DFT results

MACE-MPA-0 (machine-learned potential) predicts that TaTiRu2 in P4/mmm has a cell volume V of 60.61 Å³ and a number of atoms in the cell of 4. PET-OMAD-S (machine-learned potential) gives Ba2AuBi in Fm-3m, No. 225 a cell volume V (Z = 4) of 555.4 Å³ and a volume per atom of 34.72 Å³.